crystal  symmetry  theory  remark  largest atomic magnetic moment [μB]  magnetization [T]
BaRuF5  P2_1/c, no. 14  r²SCAN  the magnetic order is undecided  0.62  0.00